First-principles data

tetragonal GeO2, Ga-N pair (Ga_Ge–N_O) | HSE06 (remark: Ga_Ge–N_O(+4) may not be converged; shallow levels aren't counted) | highest stable charge state q_max 4 e
zinc-blende ZnSe (space group F-43m), Al on Zn's site next to a vacancy of Se | HSE06 (remark: shallow levels aren't counted) | highest stable charge state q_max 3 e
c-Si, C-Cr pair (C_Si–Cr_i) | HSE06 (remark: shallow levels aren't counted) | highest stable charge state q_max 1 e | most negative thermodynamically stable charge state 0 e
MgO (space group Fm-3m, cubic), Li-vacancy pair (Li_Mg–Va_Mg) | HSE06 (remark: the host may rearrange around Li_Mg–v_Mg(+1); shallow levels aren't counted) | highest stable charge state q_max 1 e